FeSn<sub>4</sub> (P4/mmm)
functional: r2SCAN
crystallographic density D<sub>x</sub>: 7.29 g/cm^3
energy relative to competing phases: 136 meV atom⁻¹
cohesive energy: 3.41 eV atom⁻¹
density of states at the Fermi level: 0.35 per eV per atom

4H-SiC (P6<sub>3</sub>mc), complex of Sc substituting for Si and a Si-on-C antisite (Sc<sub>Si</sub>–Si<sub>C</sub>)
functional: HSE06
remark: Sc_Si–Si_C(+4) may not be converged; shallow levels aren't counted
upper limit of the stable charge-state range: 4 e

TaFeB (P-62m)
functional: r2SCAN
average linear CTE at 1000 K: 7.2 ppm/°C
average linear CTE at 1300 K: 7.2 ppm/°C

CaAl<sub>2</sub>O<sub>4</sub> (P2<sub>1</sub>/m), N substituting for O (N<sub>O</sub>)
functional: the study of a defect (r²SCAN, against HSE06's band edges)
defect formation energy (DFE) with E<sub>F</sub> at the center of the band gap, under defect-favoring growth conditions: 1.77 eV

Y2Ir4InSi3 (P-4m2)
functional: r2SCAN
mean imaginary part of the interband dielectric function from 800 to 2500 nm: 31

Cu3VPO8 (P-1), random alloy
functional: HSE06
calculated band-gap energy: 3.4 eV

Pt<sub>2</sub>RhAl (P4/mmm)
functional: MACE-MPA-0 (machine-learned potential)
G<sub>H</sub>: 93.75 GPa
Young's modulus (Voigt–Reuss–Hill average): 247.0 GPa
C<sub>11</sub>: 315.1 GPa
C<sub>12</sub>: 198.6 GPa
C<sub>13</sub>: 180.3 GPa
C<sub>33</sub>: 285.1 GPa

K<sub>2</sub>NbCl<sub>6</sub> (P4/mnc)
functional: r2SCAN
lattice parameter along the a axis: 6.913 Å
length of lattice vector c: 10.23 Å

RbU(PO<sub>4</sub>)<sub>2</sub> (P-3m1)
functional: r²SCAN+U shifted to the HSE06 gap
long-wavelength refractive index: 1.67
optical dielectric constant: 2.80
index of refraction n for 589 nm light: 1.71
long-wavelength birefringence: 0.026
birefringence Δn at 589 nm: 0.026
Abbe number: 24

Cs<sub>2</sub>PbGe(2-1-13) surface (R3)
functional: r2SCAN
remark: perhaps lowered by a distortion
E<sub>surf</sub>: 0.2 J m⁻²

MgAu<sub>8</sub>Al<sub>2</sub> (C2/m)
functional: r2SCAN
elastic constant C<sub>44</sub>: 35.6 GPa
elastic constant C<sub>55</sub>: 15.3 GPa
elastic constant C<sub>66</sub>: 43.7 GPa
elastic constant C<sub>15</sub>: 6.8 GPa
elastic constant C<sub>25</sub>: 10.3 GPa
elastic constant C<sub>35</sub>: 2.4 GPa

La<sub>2</sub>Rh<sub>3</sub>ZnP<sub>4</sub> (P-4m2)
functional: r2SCAN
average Bader volume of La: 20.0 Å^3
average Bader volume of Rh: 17.2 Å^3
average Bader volume of Zn: 12.7 Å^3
average Bader volume of P: 17.1 Å^3